First-principles data

Within r²SCAN, Nb2InN (space group P63/mmc, no. 194) is found to have a magnetic moment per atom of 0.0 μB per atom.
ScAl(BO3)2 (space group R-3, no. 148) was studied in r²SCAN, where its number of 2p electrons per oxygen atom in filled states equals 5.0 and its normalized first moment of the occupied O 2p projected density of states about the VBM equals -2.82 eV.
TiFeCo2 (space group Fm-3m) was studied in r²SCAN, where its magnetic moment per atom equals 1.4 μB per atom.
ZrCo3Al2 (space group P4/mmm, no. 123) was studied in r²SCAN, where its DOS(EF) equals 0.38 per eV per atom.
Within r²SCAN, a neutral Ir vacancy (V_Ir) in La3Ir (space group Pnma, no. 62) (Ir-rich) is found to have an E_form of 2.4 eV.
The (111) surface of PbZrO4 (space group P2/c) was studied in r²SCAN+rVV10, where its surface energy γ equals 1.3 J/m².
Within HSE06, K6FeBr8 (space group I4/mmm, no. 139) is found to have a calculated Eg of 3.9 eV.
Within r²SCAN, ordered Hf0.5Ti2.5In (space group I4/mmm, no. 139) is found to have a volume of 19 Å3/atom.